Simulation summary

Formula; Symmetry; Method; Result
monoclinic Pt3ZnSi5; C2/c; r²SCAN; "ΔE_hull 0.0 meV per atom; E_coh 5.16 eV atom⁻¹; DOS at E_F 0.23 per eV per atom; band-structure Sommerfeld coefficient γ_band 4.77 mJ/(mol K²); calculated density 9.15 g/cm³; ΔH_f (incl. SOC) -0.507 eV atom⁻¹"
orthorhombic InAl2N3; Cmc2_1; r²SCAN; "heat capacity at constant volume (50 K) 10.2 J/(mol K); heat capacity at constant volume (100 K) 30.0 J/(mol K); heat capacity at constant volume (200 K) 69.6 J/(mol K); heat capacity at constant volume (298 K) 98.4 J/(mol K); heat capacity at constant volume (600 K) 132.6 J/(mol K); heat capacity at constant volume (1000 K) 143.4 J/(mol K)"
hexagonal Ti2AlB6; P6/mmm; r²SCAN; "ΔE_hull 41 meV per atom; E_coh 6.29 eV atom⁻¹; DOS at E_F 0.16 per eV per atom; band-structure Sommerfeld coefficient γ_band 3.51 mJ/(mol K²); calculated density 4.07 g/cm³"
hexagonal Zr5Al3N; P6_3/mcm; r²SCAN; "ΔE_hull 52 meV per atom; E_coh 5.69 eV atom⁻¹; DOS at E_F 0.62 per eV per atom; band-structure Sommerfeld coefficient γ_band 13.23 mJ/(mol K²); calculated density 5.53 g/cm³"